{"formula": "(100)-oriented TiTa5C4 surface", "sg": "C2/m, no. 12", "case": "Ta2C termination above TiTaC2", "xc": "DFT (r2SCAN)", "work function φ [eV]": 4.4}
{"formula": "(010)-oriented SrLaAu3 surface", "sg": "Cmcm, no. 63", "xc": "DFT (r2SCAN)", "work function φ [eV]": 2.6}
{"formula": "(103)-oriented CaFe2P2 surface", "sg": "I4/mmm, no. 139", "case": "Fe termination above P", "xc": "DFT (r2SCAN)", "work function φ [eV]": 3.7}
{"formula": "(100)-oriented NiAuSn2 surface", "sg": "Pmmn, no. 59", "case": "t_film = 5.8 Å", "xc": "DFT-LDA", "work function φ [eV]": 4.6}
{"formula": "(1-10)-oriented CoPd5Si2 surface", "sg": "P-1, no. 2", "xc": "DFT (r2SCAN)", "work function φ [eV]": 5.0}
{"formula": "HfSeTe", "case": "neutral vacant Hf site (next to 3 Se and 3 Te) in a sheet, supercell of 27 atoms", "xc": "r2SCAN+D3(BJ)", "remark": "doubtful", "work function φ [eV]": 5.6}
{"formula": "(011)-oriented HoCd4 surface", "sg": "Imma, no. 74", "xc": "DFT (r2SCAN)", "work function φ [eV]": 4.0}
{"formula": "L10 MnGa", "sg": "P4/mmm", "case": "(201) surface", "xc": "DFT (r2SCAN)", "work function φ [eV]": 4.3}
{"formula": "(110)-oriented NiZnAl4 surface", "sg": "I4_1/amd, no. 141", "case": "t_film = 10.2 Å", "xc": "DFT (r2SCAN)", "work function φ [eV]": 4.5}
{"formula": "(10-10)-oriented LaMgPd2Ge2 surface", "sg": "P-3m1, no. 164", "case": "PdGe termination above PdGe", "xc": "DFT (r2SCAN)", "work function φ [eV]": 4.5}
{"formula": "(100)-oriented Hf2Zn2Ga surface", "sg": "Cmmm, no. 65", "case": "t_film = 10.5 Å", "xc": "optB88-vdW", "work function φ [eV]": 4.6}
{"formula": "WBe22", "sg": "Fd-3m", "case": "(110) surface, ending in half a plane of Be over 2 Be and 5 Be", "xc": "DFT (r2SCAN)", "work function φ [eV]": 4.7}
{"formula": "(131)-oriented Sc5O6 surface", "sg": "C2/m, no. 12", "xc": "DFT (r2SCAN)", "work function φ [eV]": 2.2}
{"formula": "HfTi4N4", "sg": "I4/m", "case": "(110) surface, ending in Hf over TiN", "xc": "DFT (r2SCAN)", "work function φ [eV]": 3.2}
{"formula": "(100)-oriented low-temperature Co3Sn2 surface", "case": "Sn termination above Co", "xc": "DFT (r2SCAN)", "work function φ [eV]": 4.7}
{"formula": "MgZr3N", "sg": "Pm-3m", "case": "(100) surface, ending in Zr2N over MgZr", "xc": "DFT (r2SCAN)", "work function φ [eV]": 3.3}
{"formula": "(120)-oriented Zr5Te4 surface", "sg": "I4/m, no. 87", "xc": "DFT (r2SCAN)", "work function φ [eV]": 3.5}
{"formula": "L12 FeNi3", "sg": "Pm-3m", "case": "(111) surface", "xc": "DFT (r2SCAN)", "work function φ [eV]": 5.0}
{"formula": "(310)-oriented Fe8Ir surface", "sg": "I4/mmm, no. 139", "xc": "DFT (r2SCAN)", "work function φ [eV]": 4.0}
{"formula": "LuFe4Ge2", "case": "(100) film, about 10 Å thick", "xc": "DFT (PBEsol)", "work function φ [eV]": 4.6}
{"formula": "(10-10)-oriented ZrNbHgC surface", "sg": "P-3m1, no. 164", "xc": "DFT (r2SCAN)", "work function φ [eV]": 3.9}
{"formula": "(11-20)-oriented Ni2CuIn2 surface", "sg": "P3m1, no. 156", "case": "t_film = 6.3 Å", "xc": "DFT-LDA", "work function φ [eV]": 4.7}
{"formula": "(100)-oriented HfPdGe surface", "sg": "P2_1/m, no. 11", "case": "Hf termination above Pd", "xc": "DFT (r2SCAN)", "work function φ [eV]": 3.5}
{"formula": "(001)-oriented Pt4B3 surface", "sg": "C2/c, no. 15", "case": "B termination above Pt", "xc": "DFT (r2SCAN)", "work function φ [eV]": 4.9}
{"formula": "BaAgSn", "sg": "P4/nmm", "case": "(100) surface, 9.7 Å film", "xc": "PBEsol+SOC", "work function φ [eV]": 3.0}
{"formula": "(110)-oriented La5As4S surface", "sg": "I4/mmm, no. 139", "case": "t_film = 12.1 Å", "xc": "vdW-DF-cx", "work function φ [eV]": 3.1}
{"formula": "(100)-oriented CaScSb surface", "sg": "I4/mmm, no. 139", "case": "t_film = 8.9 Å", "xc": "DFT-LDA", "work function φ [eV]": 3.4}
{"formula": "(011)-oriented LiB6C surface", "sg": "Amm2, no. 38", "case": "2 C termination above Li", "xc": "DFT (r2SCAN)", "work function φ [eV]": 4.0}
{"formula": "(10-10)-oriented NbV2 surface", "sg": "P6_3/mmc, no. 194", "case": "t_film = 8.7 Å", "xc": "DFT (PBEsol)", "work function φ [eV]": 4.2}
{"formula": "CrRu3", "sg": "P63/mmc", "case": "(20-21) surface", "xc": "DFT (r2SCAN)", "work function φ [eV]": 4.7}
{"formula": "(2-1-13)-oriented Nb8Fe surface", "sg": "R-3, no. 148", "xc": "r2SCAN+rVV10", "work function φ [eV]": 4.6}
{"formula": "Ta5Mo2", "case": "slab cut parallel to the (0001) plane, ~13 Å thick ({111} of the parent cubic lattice), outermost Ta replaced by Nb", "xc": "DFT (r2SCAN)", "work function φ [eV]": 3.4}